Calculated properties

ZrTa2N (P4/nmm) | r2SCAN+rVV10 | unit cell volume: 122.2 Å³ | number of formula units Z: 2
NaSr2LaTe4 (P2/m) | HSE06 hybrid DFT | unit cell volume (Z = 1): 287.2 Å³ | volume per atom: 35.90 Å³
scandium digermanide (ScGe2) (Cmcm, No. 63) | r2SCAN+D3(BJ) | unit cell volume (12 atoms): 216.0 Å³
AgAsO3 (C2/m) | DFT-LDA | unit cell volume (20 atoms): 237.3 Å³
Ge2 Sc6 Si1 Te3 (C2/m, No. 12) | r2SCAN meta-GGA | unit cell volume (24 atoms): 559.4 Å³
Ti2 W1 (I4/mmm, No. 139) | HSE06 hybrid DFT | unit cell volume (Z = 2): 99.95 Å³
Hf1 N1 Ta1 (P4/nmm, No. 129) | r2SCAN meta-GGA | unit cell volume (Z = 2): 84.42 Å³
1T-tungsten(IV) sulfide | r2SCAN+rVV10 | unit cell volume (3 atoms): 54.30 Å³
Al1 In2 (I4/mmm, No. 139) | PET-OMat-S (machine-learned potential) | unit cell volume: 145.1 Å³ | number of atoms in the cell: 6
Nb1 P2 Si2 Ta1 (Pm, No. 6) | HISS (remark: doubtful: the cell's symmetry or starting geometry may have kept it from a lower structure) | unit cell volume: 195.0 Å³ | number of atoms in the cell: 12 | volume per atom: 16.25 Å³
O6 Sn1 Sr2 W1 (P-3, No. 147) | r2SCAN meta-GGA | unit cell volume (80 atoms): 1134 Å³
SiSn (P3m1) | PET-OMat-S (machine-learned potential) | unit cell volume: 279.8 Å³ | number of formula units Z: 5
BiBr2I (C2/m) | HSE06+D3 | unit cell volume (16 atoms): 644.1 Å³
In4 S1 Se2 Te1 (P3m1, No. 156) | PBE+D3 | unit cell volume (8 atoms): 245.2 Å³ | volume per atom: 30.66 Å³
Er1 Fe1 Rb1 Se3 (Cmcm, No. 63) | GGA-PBE | unit cell volume (24 atoms): 689.8 Å³
Al1 Cs1 Pb1 Te3 (Cmcm, No. 63) | r2SCAN+rVV10 | unit cell volume: 919.7 Å³ | number of atoms in the cell: 24
Br1 Cl5 Cs2 (R-3m, No. 166) | HSE06 hybrid DFT | unit cell volume (hexagonal axes, 24 atoms): 834.2 Å³ | volume per atom: 34.76 Å³
Hf2 In6 La1 Zn3 (C2/m, No. 12) | r2SCAN+SOC | unit cell volume: 512.1 Å³ | number of formula units Z: 2
Co2 Nb1 Pt1 (I-4m2, No. 119) | r2SCAN meta-GGA | unit cell volume: 108.5 Å³ | number of formula units Z: 2
Al1 Au2 Ga1 O4 (P-3m1, No. 164) | HSE06 hybrid DFT | unit cell volume (8 atoms): 92.64 Å³ | volume per atom: 11.58 Å³
β-trisilicon tetranitride | PET-OMat-S (machine-learned potential) | unit cell volume (Z = 2): 148.6 Å³
Mg3Hg3S5Se (P3m1) | r2SCAN meta-GGA | unit cell volume (12 atoms): 298.8 Å³ | volume per atom: 24.90 Å³
O8 Rb1 Sc1 Ti1 V2 (Cm, No. 8) | r2SCAN+U | unit cell volume (Z = 2): 311.7 Å³ | volume per atom: 11.99 Å³
Zn3WO6 (Pna21) | r2SCAN meta-GGA | unit cell volume (Z = 4): 440.8 Å³